DFT results

Na<sub>4</sub>PaNp<sub>3</sub>N<sub>8</sub> in R-3m, no. 166 by HSE06 hybrid DFT -> theoretical band gap 1.8 eV
CaAuO2 in C2/m by HSE06 hybrid DFT -> theoretical band gap 2.3 eV
Ti2SbTe2 in R-3m by r2SCAN+rVV10 -> theoretical band gap 0.0 eV
Ca<sub>4</sub>Pt<sub>3</sub>TiO<sub>12</sub> in R-3, no. 148 by HSE06 hybrid DFT -> theoretical band gap 3.2 eV
Be<sub>6</sub>S<sub>5</sub>O in P31m, no. 157 by r2SCANh -> theoretical band gap 4.5 eV
HfMn<sub>11</sub>B in P1, no. 1 by r2SCAN meta-GGA -> theoretical band gap 0.0 eV
PbNi(SO<sub>4</sub>)<sub>2</sub> in C2/m, no. 12 by HSE06 hybrid DFT -> theoretical band gap 5.5 eV
B<sub>4</sub>AlP<sub>3</sub>As<sub>2</sub> in Imm2, no. 44 by HSE06 hybrid DFT -> theoretical band gap 1.3 eV